Computed values

r2SCAN+D4 predicts that TiIBr2 (space group Cmcm) has a unit cell volume (16 atoms) of 496.6 Å³.

r2SCAN gives CaAu₂ (space group P6/mmm, No. 191) a unit cell volume of 67.82 Å³ and a number of formula units Z of 1.

PBEsol predicts that CoNi₁₂Ag₃ (space group P4/mmm, No. 123) has a unit cell volume of 184.7 Å³ and a number of atoms in the cell of 16.

optB88-vdW predicts that SrP6 (space group Pm-3m) has a unit cell volume of 205.9 Å³, a number of formula units Z of 1 and a volume per atom of 29.41 Å³.

r2SCAN gives Y₄PdPt (space group Pmc2₁, No. 26) a unit cell volume (12 atoms) of 304.2 Å³.

MACE-MPA-0+D3(BJ) (machine-learned potential) gives CdHgSeTe (space group R3m, No. 160) a unit cell volume (hexagonal axes) of 384.9 Å³, a number of formula units Z of 3 and a volume per atom of 32.08 Å³.

r2SCANh predicts that FeTi15S32 (space group Cm) has a unit cell volume (96 atoms) of 1887 Å³ and a volume per atom of 19.66 Å³.

HSE06 gives SrZn₂N₂ (space group Pnma, No. 62) a unit cell volume of 264.0 Å³ and a number of atoms in the cell of 20.